Simulation summary

Within r²SCAN, Fe3In2Si4 (space group Cmcm) is found to have a unit-cell volume of 495.8 Å³ and a number of atoms in the cell of 36.
Within r²SCAN, Sr3ZnON2 (space group P4/mmm) is found to have a unit-cell volume of 128.9 Å³, a number of formula units Z of 1 and a volume per atom of 18.41 Å³.
TiTa2S6 (space group P-31m) was studied in r2SCAN+rVV10, where its unit-cell volume equals 174.8 Å³ and its number of formula units Z equals 1.
CaNiZn (space group Imma) was studied in r²SCAN, where its unit-cell volume equals 205.2 Å³ and its number of formula units Z equals 4.
NiCo2S4 (space group Fd-3m) was studied in GGA-PBE, where its unit-cell volume equals 815.4 Å³, its number of atoms in the cell equals 56 and its volume per atom equals 14.56 Å³.
Within r²SCAN, monoclinic Ta4CTe5 (space group C2/m) is found to have a unit-cell volume of 469.6 Å³ and a number of formula units Z of 2.
tetragonal Hg3Cs2Te4 (space group P42/mbc) was studied in r2SCAN+rVV10, where its unit-cell volume (36 atoms) equals 1428 Å³ and its volume per atom equals 39.67 Å³.
tetragonal Pt3Nb2Ta (space group P4/mmm) was studied in r²SCAN, where its unit-cell volume equals 96.89 Å³ and its number of atoms in the cell equals 6.
Within HSE, tetragonal Ni4Pt4RuFe (space group P4mm) is found to have a unit-cell volume of 132.8 Å³ and a number of atoms in the cell of 10.
orthorhombic Ir3MoTi4 (space group Fmmm) was studied in GGA-PBEsol, where its unit-cell volume (32 atoms) equals 468.1 Å³.
Within HSE, Ba2PdS (space group Imma) is found to have a unit-cell volume of 1082 Å³, a number of formula units Z of 8 and a volume per atom of 33.81 Å³.
Within GGA-PBEsol, monoclinic ordered Zr2Se0.5S0.5 (space group C2/m) is found to have a unit-cell volume (24 atoms) of 490.9 Å³ and a volume per atom of 20.46 Å³.
orthorhombic Al4Pt4Th3 (space group Immm) was studied in r²SCAN, where its unit-cell volume equals 441.3 Å³, its number of formula units Z equals 2 and its volume per atom equals 20.06 Å³.
Sr2HgS3 (space group Fdd2) was studied in r²SCAN, where its unit-cell volume (Z = 16) equals 2499 Å³.
Within r2SCAN+rVV10, monoclinic GaAu3ZnSe4 (space group P2) is found to have a unit-cell volume of 216.7 Å³ and a number of atoms in the cell of 9.
Within r²SCAN, rhombohedral Ta3ZnAg3BaO12 (space group R-3) is found to have a unit-cell volume (hexagonal axes, Z = 3) of 732.6 Å³ and a volume per atom of 12.21 Å³.